DFT results

Zr2InAl (space group P4/mmm); DFT-r2SCAN; unit cell volume (4 atoms) 82.37 Å³
Pb5SSeTe3 (space group R3m); PBE0; unit cell volume (hexagonal axes) 953.9 Å³; number of formula units Z 3
PdB (space group I41/amd); PET-MAD-S 1.6 (machine-learned potential); unit cell volume 164.8 Å³; number of atoms in the cell 16
CdZnTe2 (space group P4/mmm); DFT-PBEsol; unit cell volume 99.33 Å³; number of formula units Z 1
RbFeS2 (space group C2/c); DFT-PBEsol; unit cell volume 397.1 Å³; number of atoms in the cell 16; volume per atom 24.82 Å³
Y2PtGa (space group Amm2); DFT-HSE06; unit cell volume 183.2 Å³; number of atoms in the cell 8
NbNi4IrCuTe2 (space group C2/m); DFT-r2SCAN; unit cell volume 559.1 Å³; number of atoms in the cell 36
Nb2AlC MAX phase; DFT-PBE; unit cell volume (Z = 2) 117.3 Å³
Cs5I4F (space group I4); r2SCAN+rVV10; unit cell volume (Z = 2) 990.6 Å³; volume per atom 49.53 Å³
Cd3HgSb4As4 (space group R3m); MACE-MPA-0 (machine-learned potential); unit cell volume (hexagonal axes) 998.3 Å³; number of formula units Z 3
LaAl3O6 (space group C2/c); MACE-MPA-0 (machine-learned potential); unit cell volume 536.7 Å³; number of formula units Z 4; volume per atom 13.42 Å³
BaZnIn (space group P63/mmc); DFT-PBEsol; unit cell volume (Z = 4) 350.1 Å³
Sr3FeRuO8 (space group R3m); DFT-PBEsol (remark: doubtful); unit cell volume (hexagonal axes) 542.2 Å³; number of formula units Z 3
A15 Ta; DFT-PBEsol; unit cell volume 145.1 Å³; number of atoms in the cell 8
BiTi2O5 (space group C2/m); r2SCAN+U+rVV10; unit cell volume 423.4 Å³; number of formula units Z 4; volume per atom 13.23 Å³
Sc3WZn2 (space group P4/mmm); DFT-HSE06 (remark: doubtful: it relaxed to a cell whose proportions differ from the given one's by over 8%); unit cell volume (Z = 1) 112.5 Å³; volume per atom 18.74 Å³